| compound | space group | theory | ΔE_f [eV atom⁻¹] |
|---|---|---|---|
| U3Fe4Ge4 | Immm, no. 71 | DFT (r2SCAN) | -0.29 |